DFT (r2SCAN) gives KCuPdSe5 (P21/m) a convex hull distance ΔE_hull of 0.0 meV per atom, an E_coh per atom of 3.18 eV per atom and a volumetric mass density of 5.03 g/cm³.
r²SCAN+rVV10 gives Tl₃Er₃ZrSe₈ (R-3m) (remark: 4f levels left out) a convex hull distance ΔE_hull of 11 meV per atom, a volumetric mass density of 7.03 g/cm³ and a spin-orbit-corrected formation energy per atom of -1.555 eV per atom.
r²SCAN+rVV10 predicts that PdSe₆Cl₂ (P2₁/c) has a convex hull distance ΔE_hull of 7 meV per atom, an E_coh per atom of 2.86 eV per atom and a volumetric mass density of 4.64 g/cm³.
r²SCAN+U gives NaCa₂MoF₈ (Cmmm) a convex hull distance ΔE_hull of 40 meV per atom and a volumetric mass density of 3.23 g/cm³.
r²SCAN+rVV10 predicts that RbCuAuCl6 (P1) has a convex hull distance ΔE_hull of 82 meV per atom, an E_coh per atom of 2.82 eV per atom, a volumetric mass density of 3.78 g/cm³ and a spin-orbit-corrected formation energy per atom of -0.981 eV per atom.
r²SCAN+rVV10 gives K₃GdI₆ (C2) a convex hull distance ΔE_hull of 40 meV per atom, an E_coh per atom of 3.21 eV per atom, a volumetric mass density of 3.71 g/cm³ and a spin-orbit-corrected formation energy per atom of -1.617 eV per atom.
DFT (r2SCAN) predicts that Ba₃Rh₂O₉ (R-3c) has a convex hull distance ΔE_hull of 0.0 meV per atom, an E_coh per atom of 4.84 eV per atom and a volumetric mass density of 6.31 g/cm³.
r²SCAN+rVV10 gives RbKCa₂As₂ (P4mm) a convex hull distance ΔE_hull of 2 meV per atom, an E_coh per atom of 3.09 eV per atom and a volumetric mass density of 2.92 g/cm³.
r²SCAN+rVV10 predicts that NaHg₂InBr₄ (P1) has a convex hull distance ΔE_hull of 125 meV per atom, an E_coh per atom of 2.23 eV per atom, a volumetric mass density of 5.43 g/cm³ and a spin-orbit-corrected formation energy per atom of -0.806 eV per atom.
r²SCAN+rVV10 gives C30H26N4S4 (P-1) a convex hull distance ΔE_hull of 204 meV per atom, an E_coh per atom of 5.03 eV per atom and a volumetric mass density of 1.51 g/cm³.
DFT (r2SCAN) predicts that Sr2BiScO6 (Fm-3m) has a convex hull distance ΔE_hull of 47 meV per atom, an E_coh per atom of 5.32 eV per atom, a volumetric mass density of 6.23 g/cm³ and a spin-orbit-corrected formation energy per atom of -2.583 eV per atom.
r²SCAN+rVV10 predicts that RbCu₂TaSe₄ (Ama2) has a convex hull distance ΔE_hull of 0.0 meV per atom, an E_coh per atom of 4.39 eV per atom, a volumetric mass density of 5.67 g/cm³ and a spin-orbit-corrected formation energy per atom of -0.854 eV per atom.
r²SCAN+U gives Mg₅MnO₆ (C2/m) a convex hull distance ΔE_hull of 16 meV per atom and a volumetric mass density of 3.92 g/cm³.
r²SCAN+rVV10 gives C₅H₆ClN₃ (P2₁/c) a convex hull distance ΔE_hull of 318 meV per atom, an E_coh per atom of 4.59 eV per atom and a volumetric mass density of 1.66 g/cm³.
As measured, K2NaInP2 (phase not stated) has a density of 2.813 g/cm³ (orthorhombic, X-ray density). r²SCAN+rVV10 predicts that K₂NaInP₂ (Ibam) has a convex hull distance ΔE_hull of 0.0 meV per atom, an E_coh per atom of 2.70 eV per atom and a volumetric mass density of 2.86 g/cm³.
r²SCAN+rVV10 gives Zn₂TcBr₈ (C2/m) a convex hull distance ΔE_hull of 62 meV per atom, an E_coh per atom of 2.74 eV per atom and a volumetric mass density of 4.53 g/cm³.
r²SCAN+rVV10 gives C₁₈H₁₄N₈ (P2₁/c) a convex hull distance ΔE_hull of 234 meV per atom, an E_coh per atom of 5.19 eV per atom and a volumetric mass density of 1.47 g/cm³.
DFT (r2SCAN) gives MgIrF₆ (P312) a convex hull distance ΔE_hull of 15 meV per atom, an E_coh per atom of 4.23 eV per atom, a volumetric mass density of 5.80 g/cm³, a spin-orbit-corrected formation energy per atom of -2.501 eV per atom and a cohesive energy per atom with spin-orbit coupling (SOC) of 4.17 eV per atom.
DFT (r2SCAN) gives KNiIO₆ (P312) a convex hull distance ΔE_hull of 0.0 meV per atom, an E_coh per atom of 3.51 eV per atom, a volumetric mass density of 4.12 g/cm³ and a spin-orbit-corrected formation energy per atom of -0.855 eV per atom.
r²SCAN+rVV10 gives P₄S₆ (P2₁/c) a convex hull distance ΔE_hull of 10 meV per atom, an E_coh per atom of 3.47 eV per atom and a volumetric mass density of 2.24 g/cm³.
Experimentally, AgGaSnSe4 (tetragonal) has a density of 5.419 g/cm³ (calculated from X-ray cell). r²SCAN+rVV10 gives AgGaSnSe4 (I-4) a convex hull distance ΔE_hull of 11 meV per atom, an E_coh per atom of 3.40 eV per atom, a volumetric mass density of 5.44 g/cm³ and a spin-orbit-corrected formation energy per atom of -0.470 eV per atom.
r²SCAN+rVV10 gives Rb₆AlP₃ (P2₁/m) a convex hull distance ΔE_hull of 0.0 meV per atom, an E_coh per atom of 2.45 eV per atom and a volumetric mass density of 3.31 g/cm³.
r²SCAN+U predicts that K₂GeVF₆ (P-1) has a convex hull distance ΔE_hull of 187 meV per atom and a volumetric mass density of 3.44 g/cm³.
DFT (r2SCAN) gives K₂BiInO₄ (P2/m) a convex hull distance ΔE_hull of 82 meV per atom, an E_coh per atom of 3.79 eV per atom, a volumetric mass density of 6.05 g/cm³ and a spin-orbit-corrected formation energy per atom of -1.515 eV per atom.